We ran r2SCAN+rVV10 on Cs2InSbI6 in R-3 and found that its reflectance (450 nm) is 22 %, its reflectance (550 nm) is 30 %, its reflectance (633 nm) is 45 % and its reflectance (650 nm) is 44 %.
When Cu vacancy in SrCu2GeS4 in P3221 (in the growth that favours it most) is calculated with r2SCAN with HSE06 band edges, the formation energy with Fermi level in mid gap is -0.17 eV.
We ran r2SCAN+rVV10 on the Ba2CaWO6 (001)/Ge (100) interface and found that its work of separation is 1.20 J/m², its shortest distance across is 1.90 Å and its interface dipole is -3.19 eV.
When CsNdZnTe3 in Cmcm is calculated with Boltzmann equation in r2SCAN+rVV10, the share of the lattice thermal conductivity that is tunnelling between modes in r2SCAN with dispersion forces at 300 K is 9.86 %, the ratio of the best direction's lattice thermal conductivity to the worst's at 300 K by the Boltzmann equation in r2SCAN is 3.83, the lattice thermal conductivity in its worst direction at 300 K by the Boltzmann equation in r2SCAN is 0.40 W/(m K), the mean width of the phonons, as a share of their frequency, in r2SCAN with dispersion forces at 300 K is 2.9 % and the mean lattice thermal conductivity at 300 K by the Boltzmann equation in r2SCAN is 0.93 W/(m K).